DFT results

crystal & symmetry & case & method & result \\
\hline
orthorhombic intermetallic La₂Pd₃TiSn₄ & C222 & Bi substituting for Sn (site 2 of 3), site fraction 1/12 & r2SCAN+SOC & D(E) averaged from about 0.4 eV below to about 0.4 eV above EF 0.510 states/eV per atom \\
hexagonal V₂Cl₃Br₃ & P-62m & Ti substituting for vanadium, 16.7% Ti doping & LDA & D(E) averaged from about 0.4 eV below to about 0.4 eV above EF 0.641 states/eV per atom; spin polarization near EF 69.41 %; total spin moment ms of the cell 9.459 μB; maximum site-projected spin moment 1.841 μB \\
orthorhombic tungsten palladium silicide (WPdSi) & Pnma & keeping the TiPdSi lattice & LDA & D(E) averaged from about 0.4 eV below to about 0.4 eV above EF 0.580 states/eV per atom \\
tetragonal intermetallic V₅RuGa₂ & P-4m2 & - & LDA & D(E) averaged from about 0.4 eV below to about 0.4 eV above EF 1.067 states/eV per atom \\
orthorhombic intermetallic Ni₄Zn₃Ga & Pmma & - & LDA & D(E) averaged from about 0.4 eV below to about 0.4 eV above EF 0.433 states/eV per atom \\
monoclinic Hg₃ZnMg₂Sr₂Si₄ & Cm & - & vdW-DF3-opt1 & D(E) averaged from about 0.4 eV below to about 0.4 eV above EF 0.213 states/eV per atom \\
monoclinic hafnium titanium carbide (Hf₇TiC₈) & C2/m & Sc substituting for Hf (site 4 of 4), 14.3% Sc doping & BEEF-vdW & D(E) averaged from about 0.4 eV below to about 0.4 eV above EF 0.208 states/eV per atom \\
orthorhombic intermetallic Ta₃Ti₃WIr₅ & Cmm2 & - & MS-B86bl & D(E) averaged from about 0.4 eV below to about 0.4 eV above EF 0.637 states/eV per atom \\
cubic barium niobium molybdenum oxide (Ba₂NbMoO₆) & Fm-3m & - & HSE06 & D(E) averaged from about 0.4 eV below to about 0.4 eV above EF 0.011 states/eV per atom; maximum site-projected spin moment 1.846 μB \\
CoCN2 & P63/mmc & neutral C vacancy, 32-atom cell & HSE06 & D(E) averaged from about 0.4 eV below to about 0.4 eV above EF 0.203 states/eV per atom \\
orthorhombic intermetallic MnFePtCo & Imm2 & -2.4% uniaxial deformation along [100] & BEEF-vdW & D(E) averaged from about 0.4 eV below to about 0.4 eV above EF 1.254 states/eV per atom; maximum site-projected spin moment 2.705 μB \\
HfFeZn2Ag2 & P-4m2 & 2 + 2 superlattice & HSE06 & D(E) averaged from about 0.4 eV below to about 0.4 eV above EF 0.286 states/eV per atom; spin polarization near EF -35.29 %; maximum site-projected spin moment 3.169 μB \\
monoclinic Sn₃TiS₄Te₄ & C2 & - & r2SCAN & D(E) averaged from about 0.4 eV below to about 0.4 eV above EF 0.344 states/eV per atom \\
orthorhombic calcium iron iridium germanide (CaFeIrGe₂) & F222 & I-4m2 ordering & HSE06 & D(E) averaged from about 0.4 eV below to about 0.4 eV above EF 0.311 states/eV per atom; spin polarization near EF 17.17 %; maximum site-projected spin moment 3.198 μB \\
orthorhombic intermetallic TaNb₃W₄ & Pmmm & Mo substituting for W (next to 8 Nb), 25% Mo doping & AM05 & D(E) averaged from about 0.4 eV below to about 0.4 eV above EF 0.737 states/eV per atom \\
trigonal iridium germanide (IrGe₄) & P3₁21 & Na substituting for Ge (site 2 of 3), site fraction 1/24 & r2SCAN+D3(BJ) & D(E) averaged from about 0.4 eV below to about 0.4 eV above EF 0.270 states/eV per atom \\
rhombohedral intermetallic Ta₇Cu₆ & R-3m & Hf substituting for Ta (12-fold site), site fraction 1/28 & r2SCAN & D(E) averaged from about 0.4 eV below to about 0.4 eV above EF 0.726 states/eV per atom \\
Co3PtPd & R3m & neutral Co vacancy (next to 9 Co and 3 Pd), 35-atom cell & r2SCAN+rVV10 & D(E) averaged from about 0.4 eV below to about 0.4 eV above EF 0.888 states/eV per atom; spin polarization near EF -66.33 %; total spin moment ms of the cell 43.12 μB; maximum site-projected spin moment 2.131 μB \\
tetragonal intermetallic Ir₂RhNiAl₄ & P4mm & neutral Ir on the Ni site, 32-atom simulation cell & HSE06 & D(E) averaged from about 0.4 eV below to about 0.4 eV above EF 0.208 states/eV per atom \\
cubic intermetallic TaRuCoZn & F-43m & - & r2SCAN & D(E) averaged from about 0.4 eV below to about 0.4 eV above EF 0.222 states/eV per atom \\
tetragonal intermetallic MgSc₂Zn & P4/mmm & - & r2SCAN+D3(BJ) & D(E) averaged from about 0.4 eV below to about 0.4 eV above EF 0.841 states/eV per atom \\
Sc2GeSe & C2/m & - & LAK & D(E) averaged from about 0.4 eV below to about 0.4 eV above EF 0.198 states/eV per atom \\
Fe2NiSi & Imm2 & - & MS1 & D(E) averaged from about 0.4 eV below to about 0.4 eV above EF 0.507 states/eV per atom; spin polarization near EF -22.62 %; maximum site-projected spin moment 2.786 μB \\
tetragonal intermetallic Pd₂Ag₂Al & I4/mmm & - & PBEsol & D(E) averaged from about 0.4 eV below to about 0.4 eV above EF 0.282 states/eV per atom \\